1. PZT 25/75 (space group I4mm), Al$_{\mathrm{Zr}}$: HSE06 (remark: further charges may be stable) (1-/1+) charge transition level above the VBM 0.11 eV, (1-/1+) charge transition level below the CBM 3.22 eV
2. Sc$_5$O$_6$ (space group C2/m), (10$\bar{1}$) surface: r2SCAN specific surface energy 1.1 J/m2